Simulation summary

crystal & space group & method & remark & total magnetization [μB per formula unit] \\
\hline
Y$_4$Co$_3$IO$_{14}$ & R$\bar{3}$m, #166 & r2SCAN+U & the magnetic order is undecided & 2.00 \\
Li$_4$Ti$_7$O$_{16}$ & Pnnm, #58 & r2SCAN+U & - & 0.00 \\
Cd$_2$FeHgTe$_4$ & Pmm2, #25 & BEEF-vdW & - & 0.00 \\
CoFeTa$_4$O$_{12}$ & Cmmm, #65 & r2SCAN+U & - & 0.00 \\
RbCuBr$_2$F & P2$_1$/m, #11 & r2SCAN+rVV10 & - & 0.00 \\
FePd2 & Pnma & GGA-PBEsol & - & 3.8 \\
CaMnO3 & Pm-3m & optB88-vdW & not the ground state & 2.99 \\
Sc8As6Se & Fm-3m & r²SCAN & - & 0.00 \\
NaNiFeO$_4$ & Pm, #6 & r²SCAN & the magnetic order is undecided & 3.00 \\
Cs$_3$Fe$_3$Ru$_4$O$_{16}$ & P$\bar{4}$3m, #215 & r2SCAN+U & - & 3.00 \\
Co2Si & Fm-3m & WC & - & 0.33 \\
La$_4$CoNi & P2$_1$/m, #11 & r²SCAN & - & 0.00 \\
W2P & Pnma & r²SCAN & - & 0.00 \\
Ru$_2$Pt$_4$CoCu & C222, #21 & HSE & another spin order may be lower & 8.09 \\
Sc$_2$FeAl$_4$Ge$_2$ & I4/mmm, #139 & r²SCAN & - & 0.00 \\
AgMg$_2$AlSe$_4$ & I$\bar{4}$2m, #121 & r2SCAN+rVV10 & - & 0.00 \\
EuFCl & P4/nmm, #129 & HSE & - & 7.00 \\
CuNbBr$_6$ & R$\bar{3}$, #148 & r2SCAN+D4 & - & 0.00 \\
PtFeNi$_4$ & Pmmm, #47 & MS-PBEl & another spin order may be lower & 6.06 \\
Zr$_5$TaC$_6$ & C2/m, #12 & r²SCAN & - & 0.00 \\
InSi2P & P21 & r2SCAN+rVV10 & - & 0.00 \\
Heusler CrFe$_2$Ga & Fm$\bar{3}$m, #225 & GGA-PBEsol & - & 1.00 \\
Fe$_5$AgSe$_2$ & P4/mmm, #123 & r2SCAN+rVV10 & the magnetic order is undecided & 15.35 \\
antifluorite K2ReCl6 & Fm-3m & DFT-LDA & not the ground state & 3.00 \\
Ho$_4$SnTe$_3$ & I4/mmm, #139 & r2SCAN+rVV10 & 4f moments left out & 0.00 \\
Ga$_2$C & P$\bar{1}$, #2 & r²SCAN & - & 0.00 \\
Sc$_4$FeOsTl$_2$ & P4/mmm, #123 & r²SCAN & - & 1.03 \\
AgMnS$_2$ & Cm, #8 & r²SCAN & - & 0.00 \\
SrMnFeF$_7$ & C2, #5 & PBE+U & - & 0.00 \\
barium sulfide (BaS) & P6$_3$/mmc, #194 & r²SCAN & - & 0.00 \\
Hf$_2$SnO$_5$ & Amm2, #38 & r²SCAN & - & 0.00 \\
KVTeO$_4$ & P6$_3$, #173 & PBE+U & another spin order may be lower & 2.00 \\